{"formula": "Rb2MgBrCl3", "sg": "Immm", "xc": "r2SCAN+rVV10", "nearest-neighbour Mg–Cl distance [Å]": 2.48, "nearest-neighbour Mg–Br distance [Å]": 2.61, "nearest-neighbour Rb–Cl distance [Å]": 3.22}
{"formula": "intermetallic Pd12Cu3Ga", "sg": "No. 123", "xc": "r²SCAN", "nearest-neighbour Pd–Cu distance [Å]": 2.71, "shortest Pd–Pd distance [Å]": 2.71, "nearest-neighbour Pd–Ga distance [Å]": 2.73}
{"formula": "intermetallic Zr5GaSn2", "sg": "No. 140", "xc": "r²SCAN", "shortest Ga–Ga distance [Å]": 2.76, "shortest Zr–Zr distance [Å]": 2.76, "nearest-neighbour Zr–Ga distance [Å]": 2.89, "nearest-neighbour Zr–Sn distance [Å]": 2.94}
{"formula": "In2S5 (indium sulfide)", "sg": "No. 15", "xc": "r2SCAN+rVV10", "shortest S–S distance [Å]": 2.05, "nearest-neighbour In–S distance [Å]": 2.43}
{"formula": "CsCdInF6 (cesium cadmium indium fluoride)", "sg": "No. 74", "xc": "r²SCAN", "nearest-neighbour In–F distance [Å]": 2.06, "nearest-neighbour Cd–F distance [Å]": 2.17, "nearest-neighbour Cs–F distance [Å]": 3.06}
{"formula": "intermetallic Sc3Zn2", "sg": "No. 123", "xc": "r²SCAN", "nearest-neighbour Sc–Zn distance [Å]": 2.88, "shortest Sc–Sc distance [Å]": 3.29}
{"formula": "CaYNi2P2 (calcium yttrium nickel phosphide)", "sg": "No. 164", "xc": "r²SCAN", "nearest-neighbour Ni–P distance [Å]": 2.23, "nearest-neighbour Y–Ni distance [Å]": 2.94, "nearest-neighbour Ca–P distance [Å]": 3.04}
{"formula": "CaIn4SnSe8 (calcium indium tin selenide)", "sg": "No. 160", "xc": "r2SCAN+rVV10", "nearest-neighbour In–Se distance [Å]": 2.64, "nearest-neighbour Ca–Se distance [Å]": 2.75, "nearest-neighbour Sn–Se distance [Å]": 2.83}
{"formula": "Cs2PoSe2Sn", "sg": "No. 12", "xc": "r2SCAN+rVV10", "nearest-neighbour Sn–Se distance [Å]": 2.48, "nearest-neighbour Sn–Po distance [Å]": 2.79, "nearest-neighbour Cs–Se distance [Å]": 3.49}
{"formula": "YScCuAl", "sg": "F-43m", "xc": "r²SCAN", "nearest-neighbour Sc–Cu distance [Å]": 2.99, "nearest-neighbour Y–Al distance [Å]": 2.99, "nearest-neighbour Y–Cu distance [Å]": 2.99}
{"formula": "intermetallic HfFe4In", "sg": "No. 216", "xc": "r²SCAN", "shortest Fe–Fe distance [Å]": 2.46, "nearest-neighbour Hf–Fe distance [Å]": 2.91, "nearest-neighbour Fe–In distance [Å]": 2.92}
{"formula": "YNbRh2Bi2", "sg": "Pmn21", "xc": "r²SCAN", "nearest-neighbour Nb–Rh distance [Å]": 2.48, "nearest-neighbour Rh–Bi distance [Å]": 2.68, "nearest-neighbour Y–Rh distance [Å]": 2.86}
{"formula": "LaScPt2Ge2 (lanthanum scandium platinum germanide)", "sg": "No. 164", "xc": "r²SCAN", "nearest-neighbour Pt–Ge distance [Å]": 2.53, "nearest-neighbour Sc–Pt distance [Å]": 2.87, "nearest-neighbour La–Ge distance [Å]": 3.29}
{"formula": "Ta2VMn", "sg": "P4/mmm", "xc": "r²SCAN", "nearest-neighbour Ta–Mn distance [Å]": 2.65, "nearest-neighbour Ta–V distance [Å]": 2.74}
{"formula": "Sr2Pd4ZnSi3 (strontium palladium zinc silicide)", "sg": "No. 115", "xc": "r²SCAN", "nearest-neighbour Pd–Si distance [Å]": 2.46, "nearest-neighbour Pd–Zn distance [Å]": 2.53, "nearest-neighbour Sr–Zn distance [Å]": 3.28}
{"formula": "Al2CoNiPt2Ti2", "sg": "No. 115", "xc": "r²SCAN", "nearest-neighbour Ti–Ni distance [Å]": 2.62, "nearest-neighbour Ti–Pt distance [Å]": 2.62, "nearest-neighbour Co–Al distance [Å]": 2.63, "nearest-neighbour Pt–Al distance [Å]": 2.63}